Calculated properties

r2SCAN meta-GGA run on CaPt2Ge2 (space group C2/m) finished: formation enthalpy = -0.82 eV per atom
r2SCAN+U run on Sr6Mn2RuO12 (space group C2/m) finished: volume magnetization μ0M = 0.17 T, DOS spin polarization at EF = 100 %